Computed values

At the r2SCAN level, MnZr2Se4 (space group C2/m) shows a density of electronic states at εF of 0.30 per eV per atom.
According to r2SCAN+rVV10 shifted to the HSE06 gap, ScCsSe2 (space group R-3m) has a zero-frequency electronic refractive index of 2.43, a high-frequency relative permittivity of 5.91, an index of refraction n for 589 nm light of 2.65, a birefringence in the long-wavelength limit of 0.113, a birefringence Δn at 589 nm of 0.189 and a threshold energy for direct absorption of 1 per micrometer of 2.94 eV.
At the r2SCAN+rVV10 level, antimony monohydride (SbH) (space group C2/m) shows a Vzz(Sb) of -13.7 ×10²¹ V/m², a quadrupole asymmetry parameter for antimony of 0.02, a magnitude of CQ(Sb) of 180 MHz, a frequency of the uppermost Sb NQR line of 53.9 MHz, a Vzz(H) of 3.22 ×10²¹ V/m² and a quadrupole asymmetry parameter for hydrogen of 0.00.
At the r2SCAN level, Y3Ca3Ge4 (space group Amm2) shows an unscreened plasma frequency of 1.61 eV, a Fermi velocity vF (rms) of 2.38 ×10⁵ m/s, a ρλ of 47.9 ×10⁻¹⁶ Ω m², a lowest free-carrier plasma energy of 1.03 eV, an ωp,max of 1.98 eV and a figure of merit ρλ along the optimal transport axis of 32.0 ×10⁻¹⁶ Ω m².
According to HSE06, LuRbO2 (space group P63/mmc) has a unit cell dimension a of 3.414 Å, a unit cell dimension c of 12.97 Å, a volumetric mass density of 7.421 g cm⁻³, an average distance from each atom to its closest neighbor of 2.425 Å and a separation of the closest pair of atoms of 2.270 Å. Measurements on LuRbO2 (R-3m) find a density of 7.6 g/cm³.
According to r2SCAN, Nd2Cu2O5 (space group Pbam) has an rms atomic displacement of neodymium per Cartesian direction at 0 K of 0.033 Å, an rms atomic displacement of copper per Cartesian direction at 0 K of 0.038 Å and an rms atomic displacement of oxygen per Cartesian direction at 0 K of 0.059 Å.
According to r2SCAN, GeSn9 (space group R3m) has a ΔHf of 0.02 eV per atom.
At the HSE06 level, a hafnium atom occupying a silicon site in melt-quenched amorphous Si33.33O66.67 (at.%) (avg. over sites) (remark: this method failed its lab check; a learned potential made the glass; HSE06 spreads holes too much in silica) shows a (+1/0) thermodynamic transition level above the valence band edge of 0.03 eV, a (+1/0) thermodynamic transition level below the conduction band edge of 7.46 eV, a (0/-1) thermodynamic transition level above the valence band edge of 7.41 eV and a (0/-1) thermodynamic transition level below the conduction band edge of 0.08 eV.
According to HSE06, Mn3F8 (space group Cc) has a largest unsigned sphere-projected magnetic moment among manganese sites of 4.23 μB.
According to r2SCAN + spin-orbit coupling, holes in the valence band of In2CaBa2O6 (space group I4/mmm) has a maximum S²σ/τ at room temperature of 6.7 ×10¹⁰ W/(m K² s), a maximum S²σ/τ at 600 K of 21 ×10¹⁰ W/(m K² s) and a maximum S²σ/τ at 900 K of 40 ×10¹⁰ W/(m K² s).
According to r2SCAN, CuPd3Sb (space group P21/m) has a CIELAB lightness L* of 80, a CIE a* of 0.00, a yellowness (b*) of 6 and a CIELAB chroma C* of 6.
According to r2SCAN, a (301)-oriented surface of magnesium cobalt hydride (Mg2CoH5) (space group I4mm) (ISPIN = 1) has a surface formation energy of 0.79 J m⁻².